{"formula": "Ti2RuAl3", "sg": "I-4m2", "xc": "DFT-PBEsol", "cell volume [Å³]": 367.0, "number of atoms in the cell": 24}